| crystal | space group | method | distance to the next valence band [eV] |
|---|---|---|---|
| KCuHgS2 | P2/c | r2SCAN+rVV10 | 0.37 |
| RhAsP | No. 14 | DFT (r2SCAN) | 0.00 |
| NaLi4TaO5 | C2/m | DFT (r2SCAN) | 0.01 |
| Na3Ca3InP4 | No. 186 | DFT (r2SCAN) | 0.18 |
| AgZn2GaSe4 | I-42m | DFT (r2SCAN) | 0.00 |
| Ba4SrSn5O15 | P4/mmm | DFT (r2SCAN) | 0.00 |
| K2Dy4Cu4Se9 | C2/m | DFT (r2SCAN) | 0.04 |
| NaTbP2S6 | No. 2 | DFT (r2SCAN) | 0.06 |
| KSnAs | No. 186 | r2SCAN+rVV10 | 0.68 |
| SrZrO3 (strontium zirconium oxide) | No. 99 | DFT (r2SCAN) | 0.00 |
| C12H11IN2S | No. 9 | r2SCAN+rVV10 | 0.02 |
| BaZn2(AsO4)2 | P21/c | DFT (r2SCAN) | 0.00 |
| C10H8N6O4Tl2 | P21/c | r2SCAN+rVV10 | 0.00 |
| C11H21AuCl4N2 | No. 36 | r2SCAN+rVV10 | 0.00 |
| Na3IBr2 | No. 71 | r2SCAN+rVV10 | 0.29 |
| KNb3O8 | Pmmn | DFT (r2SCAN) | 0.00 |
| Ga4AlSb5 | R3m | r2SCAN+rVV10 | 0.00 |
| Cu2CrS4 | No. 121 | r2SCAN+rVV10 | 0.06 |
| Ba2Sc2O5 | Pnma | DFT (r2SCAN) | 0.00 |
| CaCO3 (calcium carbonate) | No. 62 | DFT (r2SCAN) | 0.07 |
| C21H12OS2 | No. 13 | r2SCAN+rVV10 | 0.22 |
| HoP3O9 | No. 9 | DFT (r2SCAN) | 0.00 |
| BaAgScSeS2 | No. 63 | DFT (r2SCAN) | 0.01 |
| KAg2YBr6 | No. 146 | r2SCAN+rVV10 | 0.00 |